Crystal & Symmetry & Case & Method & Remark & Result \\
\hline
Ca4AgGa3 & Pmm2 & - & r²SCAN & - & modulus of rigidity (G) 21.3 GPa; Young's modulus E 53.9 GPa; Poisson's ratio 0.27; ρ$_{calc}$ 3.77 g cm⁻³; bulk modulus 36.8 GPa; A$_U$ 1.4 \\
O$_5$Sc$_4$ & I4/m & - & HSE06 & - & calculated band gap E$_g$ 0.0 eV \\
Mo$_4$N$_8$NbZr$_3$ & Pm & - & r²SCAN & - & net magnetic moment μ 0.0 μ_B/atom \\
AlLaZn & Ima2 & - & r²SCAN & - & imaginary part of the dielectric constant due to interband transitions at 3 eV 13; imaginary part of the dielectric constant due to interband transitions at 5 eV 7.2 \\
Co$_2$Si$_3$W & P$\bar{4}$m2 & - & HSE06 & - & formation energy per atom -0.2 eV/atom \\
Au$_5$Ba$_2$Zn$_5$ & Amm2 & - & r²SCAN & - & DOS(E$_F$) 0.41 per eV per atom \\
InO$_3$Si & P$\bar{3}$1m & Cl$_{\mathrm{O}}$, under the most favorable growth conditions for the defect & r²SCAN with HSE06 band edges & - & E$_f$(q = -1, E$_F$ = E$_{VBM}$) 6.64 eV \\
Al$_3$Hf$_2$Pd & P6$_3$/mmc & - & r²SCAN & - & Hf spin moment magnitude (with SOC) 0.36 Bohr magnetons; total spin moment (SOC included) 1.28 μB per formula unit \\
AgBiSe2 & P-3m1 & - & r²SCAN+rVV10 & - & centre of gravity of the occupied Se 4p states with respect to the top of the valence band -2.81 eV \\
F$_6$GaRbV & P312 & - & r²SCAN+U & - & electron effective mass in the ab plane 0.61 mₑ; electron mass parallel to the c-axis 0.65 mₑ \\
PdTeI & P42/mmc & - & r²SCAN & - & plasma frequency along the a axis 1.1 eV; ħω_p,c 6.7 eV \\
NbMoN & P4/nmm & - & PET-OMAD-S (machine-learned potential) & - & formation energy per atom -0.9 eV/atom \\
Ca$_2$Fe$_3$O$_8$ & P$\bar{1}$ & - & r²SCAN+U & - & avg. Bader charge (Ca) 1.63 e; avg. Bader charge (Fe) 1.95 e; avg. Bader charge (O) -1.14 e \\
CaMoO$_3$ & P$\bar{1}$ & - & r²SCAN+U & - & net magnetic moment μ 0.0 μ_B/atom \\
MgPb$_2$SSe$_2$ & P3m1 & - & r²SCAN & - & calculated E$_g$ (direct) 1.088 eV \\
Nb$_{15}$Yb & Pm$\bar{3}$m & NSP calculation & r²SCAN & - & V/N 18 Å³/atom \\
As2SO6 & P21212 & (001) surface, ending in 2 O over As2S, from the bulk band edges & r²SCAN+rVV10 & - & valence band maximum below the vacuum level 7.3 eV \\
MgB2O4 & C2/c & (110) surface & r²SCAN & - & specific surface energy 0.7 J m⁻² \\
VW3 & Immm & - & r²SCAN & - & density of states N(E) averaged over approximately E$_F$ ± 0.2 eV 0.376 states/eV per atom; avg. Fermi velocity v$_F$ 7.175 10⁵ m/s \\
F$_8$GeSn$_2$ & C2/m & (100) surface plane, outermost layer Sn, subsurface 3 F & r²SCAN+rVV10 & - & outward relaxation of surface Sn atoms relative to the slab center 0.04 Å \\
Al$_2$BaO$_6$Ti & P4/mmm & - & SevenNet-0 (machine-learned potential) & - & formation energy per atom -2.6 eV/atom \\
F$_7$LaSn & P2$_1$ & - & r²SCAN & - & high-frequency dielectric constant ε$_∞$ 2.16; ionic dielectric constant 4.36; refractive index (RI) 1.47; refractive index anisotropy (Δn) 0.011; sub-bandgap reflectance 0.036; electronic polarisability 10.1 Å³ per formula unit \\
hexagonal barium zirconium selenide & - & - & r²SCAN + spin-orbit coupling & The undoped crystal's own electrons and holes change the coefficient by 10 μV/K or more up to 10¹⁹ per cm³ at 300 K, up to 10²⁰ at 600 K and up to 10²⁰ at 900 K, and the second set's often at heavier doping and lower temperature too. Those values hang on the gap, and on giving electrons and holes the same relaxation time. r2SCAN can close a real gap. HSE06 gives these bands a gap of 0.02 eV & intrinsic σ/τ at 300 K 1.2 ×10¹⁸ per Ω m s; intrinsic σ/τ at 600 K 4.3 ×10¹⁸ per Ω m s; intrinsic σ/τ at 900 K 9.0 ×10¹⁸ per Ω m s \\
AlCaZn & Imm2 & - & r²SCAN & - & plasma energy 4.02 eV; rms electron group velocity at E$_F$ 6.10 ×10⁵ m/s; ρλ 19.9 ×10⁻¹⁶ Ω m²; smallest principal plasma frequency 3.71 eV; largest principal value of ω$_p$ 4.44 eV; best-axis ρλ 17.5 ×10⁻¹⁶ Ω m² \\